First-principles data

scandium iron oxide (ScFeO3) [Amm2]
functional: TM
remark: not the ground state
net moment: 4.68 μB/formula unit

Pt2MoSe4Te2 [P-3m1]
functional: rVV10
remark: another spin order may be lower
total magnetic moment: 2.39 μB/formula unit

Ta4CN3 [P-6m2]
functional: r²SCAN
total spin moment: 0.00 μB/formula unit

aluminum chromium oxide (AlCrO2) [R-3m]
functional: r²SCAN
total spin moment: 0.00 μB/formula unit